With r2SCAN+rVV10, we obtain for Pnma Ni2Si(001) on Pnma SrCaSn(100) a minimum interfacial distance of 2.64 Å and an interface dipole potential step ΔV of 2.70 eV.
Calculations on amorphous ZrO2 with a largely disordered Ba metal gate with r2SCAN (remark: a learned potential made the glass) yield a vacuum work function of the separated metal slab of 2.439 eV and a work of separation W_sep without relaxation of 3.649 J/m².
Calculations on Cs2GeTe3 (space group No. 12) with r2SCAN+rVV10 yield an occupied Te 5s band center relative to the valence band maximum of -9.98 eV, a 5p orbital population per Te atom (occupied states) of 4.6 and an occupied Te 5p band center relative to the valence band maximum of -1.28 eV.
Calculations on Ba2LaF8 (space group I4/mmm) with r2SCAN yield a Curie point Tc of 51 K, a TMF of 71 K, a paramagnetic Curie–Weiss temperature of 71 K and a spin wave (SW) bandwidth WSW of 134 meV.
With r2SCANh, we obtain for antifluorite PbMg2 a Debye temperature (ΘD) of 280 K. Experimentally, it has a Debye temperature of 274 K.
With GFN1-xTB (tight binding), we obtain for Ga4In3P6As (space group No. 160) a volume of 23.9 Å³ per atom.
With r2SCAN, we obtain for PdBi2Ag2O6 (space group No. 12) a mass density of 7.25 g/cm³.
With r2SCAN, we obtain for AlIrY4 (space group No. 216) an interstitial electron count per f.u. of 0.17.
Calculations on the (10-11) facet of Al4Co2Mn (space group No. 166) (Al termination above Co, Al and Mn) with r2SCAN yield a Δz of surface Al (positive away from the slab center) of -0.04 Å.
With r2SCAN+U, we obtain for CoMg2F6 (space group No. 146) (at a temperature of 300 K) a frequency at 50% cumulative lattice thermal conductivity for 100 nm grains of 82 cm-1 and a frequency at 90% cumulative lattice thermal conductivity for 100 nm grains of 221 cm-1.
With HSE06 + spin-orbit coupling, we obtain for holes in Li2BaMg2Si2 (space group R-3m) a thermoelectric power at 300 K and a carrier density of 1e+18 cm⁻³ of -36 μV/K, a thermoelectric power at 300 K and a carrier density of 1e+19 cm⁻³ of 19 μV/K, a thermoelectric power at 300 K and a carrier density of 1e+20 cm⁻³ of 104 μV/K and a thermoelectric power at 300 K and a carrier density of 1e+21 cm⁻³ of 21 μV/K.
Calculations on MnAs2O4 (space group P42/mbc) (at 300 K) with r2SCAN+U yield a median MFP of heat-carrying phonons of 29 nm, a thermal-conductivity-weighted median phonon group velocity of 2.4 km/s and a median lifetime of heat-carrying phonons of 9.6 ps.
With r2SCAN, we obtain for the (110) surface of DyOF (space group F-43m) a surface energy per unit area of 1.04 J/m².
Calculations on InHg2Li8 (space group No. 166) with r2SCAN yield a Hg 5d projected DOS at the Fermi level (states/eV per Hg atom) of 0.009, an In 5s projected DOS at the Fermi level (states/eV per In atom) of 0.074 and an In 5p projected DOS at the Fermi level (states/eV per In atom) of 1.06.
Calculations on InAu5 (space group No. 155) with PBEsol yield a softest optical mode frequency at q = 0 (negative if unstable) of 42.64 cm-1, a phonon resistivity ρph perpendicular to c at T = 300 K of 8.255 uOhm cm, a phonon-limited resistivity along the c axis at 300 K of 7.676 uOhm cm, an electron-phonon interaction constant lambda of 0.370 and an electronic mean free path ℓ at 300 K of 13.46 nm.
With r2SCAN+rVV10, we obtain for ZrPt2Se4 (space group No. 12) a formation energy from the elements of -0.75 eV atom⁻¹.
Calculations on akimotoite (MgSiO3) (space group R-3) (+3% biaxial strain in the (11-20) plane) with B3LYP yield a calculated VBM–CBM gap of 7.95 eV. As measured, unstrained MgSiO3 (enstatite, Pbca) has a band gap of 8.8 eV (300 K, normal-incidence specular reflectance).
Calculations on HfNBr on MoTe2 with r2SCAN+rVV10 yield an interlayer binding energy of 15.10 meV Å⁻², an interfacial distance of 3.706 Å and a potential step due to the interface dipole of -0.102 eV.
Calculations on the (132) facet of ordered Sc0.125Al0.875TiN2 (space group No. 2) with r2SCAN yield a surface energy per unit area of 1.50 J/m².
With r2SCAN+rVV10, we obtain for Cd2HgSeS2 (space group No. 36) a volume of 26.3 Å³ per atom.
With r2SCAN, we obtain for Gd2BaO4 (space group No. 227) (at a temperature of 300 K) a median MFP of heat-carrying phonons of 110 nm, a thermal-conductivity-weighted median phonon group velocity of 2.3 km/s and a median lifetime of heat-carrying phonons of 37 ps.
Calculations on ordered Ba0.5Ca0.5Te2 (space group No. 125) (at a temperature of 300 K) with r2SCAN+rVV10 yield a median MFP of heat-carrying phonons of 21 nm, a thermal-conductivity-weighted median phonon group velocity of 1.9 km/s and a median lifetime of heat-carrying phonons of 10 ps.
Calculations on NbAl3 (space group P4/mmm) with HSE06 yield a calculated VBM–CBM gap of 0.00 eV. When NbAl3 (tI8 (Al3Ti type), I4/mmm) is measured, the band gap is 0 eV (a metal, no gap).
With PBEsol, we obtain for the (110) facet of SnCu2Sc2 (space group No. 65) (film thickness 3.9 Å) (remark: doubtful) an average DOS within approximately ±0.2 eV of the Fermi level of 1.103 states/eV per atom.